| Formula | Space group | Functional | Remark | Result |
|---|---|---|---|---|
| CdPb$_{2}$I$_{6}$ | P-31m | r²SCAN+D3(BJ) | - | cell volume V 369.7 Å³; number of formula units Z 1; volume per atom 41.08 Å³ |
| In$_{2}$Ni$_{2}$Ca | P-1 | HISS | doubtful: it relaxed to a cell whose proportions differ from the given one's by over 8% | cell volume V 99.99 Å³; number of atoms in the cell 5 |
| AgPtF$_{6}$ | P-31c | PBEsol | - | cell volume V 217.5 Å³; number of formula units Z 2; volume per atom 13.59 Å³ |
| CN | Pnnm | r2SCAN | - | cell volume V (8 atoms) 49.34 Å³ |
| GeP$_{2}$S$_{6}$ | R3 | r²SCAN+rVV10 | - | cell volume V (hexagonal axes, 27 atoms) 573.5 Å³ |
| NiCo$_{2}$RuSi$_{8}$ | C2/m | SevenNet-0 (machine-learned potential) | - | cell volume V 325.3 Å³; number of formula units Z 2 |
| YLaPS | R3m | PET-OMAD-S (machine-learned potential) | - | cell volume V (hexagonal axes) 281.2 Å³; number of atoms in the cell 12; volume per atom 23.43 Å³ |
| FeCs$_{2}$Te$_{3}$ | Cmcm | r²SCAN+rVV10 | - | cell volume V 958.6 Å³; number of atoms in the cell 24; volume per atom 39.94 Å³ |
| L12 Sn$_{3}$La | - | r2SCAN | - | cell volume V (4 atoms) 110.5 Å³; volume per atom 27.63 Å³ |
| Sb$_{2}$SeTe$_{2}$ | Cm | rev-vdW-DF2 | - | cell volume V (20 atoms) 615.6 Å³ |
| Pt$_{3}$W | I4/mmm | PET-OMAD-S (machine-learned potential) | - | cell volume V 119.7 Å³; number of atoms in the cell 8 |
| As2Se3 | C2/m | r²SCAN+D3(BJ) | - | cell volume V 485.7 Å³; number of atoms in the cell 20 |
| NiCs$_{3}$Cl$_{5}$ | I4/mcm | SevenNet-l3i5+D3(BJ) (machine-learned potential) | - | cell volume V 1211 Å³; number of atoms in the cell 36 |
| Mn$_{3}$W$_{2}$MoNb$_{3}$Ta$_{3}$ | Imm2 | r2SCAN | - | cell volume V (Z = 2) 373.3 Å³; volume per atom 15.55 Å³ |
| MgSiN2 | P-6m2 | PW91 | - | cell volume V (Z = 1) 54.16 Å³ |
| Bi$_{2}$Sr$_{4}$Se | I4/mmm | MACE-MPA-0 (machine-learned potential) | - | cell volume V (Z = 2) 569.2 Å³; volume per atom 40.66 Å³ |
| Rh$_{4}$NiCo | C2/m | r2SCAN | - | cell volume V (Z = 2) 155.3 Å³ |
| Zn$_{5}$Cu$_{5}$Y$_{2}$ | Pmmm | r2SCAN | - | cell volume V 185.5 Å³; number of formula units Z 1; volume per atom 15.46 Å³ |
| theta-Ga$_{2}$Cu | P4/mmm | PET-MAD-S 1.6 (machine-learned potential) | - | cell volume V (Z = 1) 45.55 Å³; volume per atom 15.18 Å³ |
| PtRhMnMg | F-43m | rMS-RPBEl | - | cell volume V 235.7 Å³; number of formula units Z 4; volume per atom 14.73 Å³ |
| SnPtCuAu | F-43m | PBE | - | cell volume V 270.9 Å³; number of formula units Z 4 |
| OsPdSb6 | C2/m | r2SCAN | - | cell volume V (32 atoms) 825.9 Å³; volume per atom 25.81 Å³ |
| PbClF | P-6m2 | r2SCAN | - | cell volume V 64.50 Å³; number of formula units Z 1 |
| Hf4AuGaN2 | P-6m2 | PBEsol | - | cell volume V (Z = 1) 122.7 Å³; volume per atom 15.34 Å³ |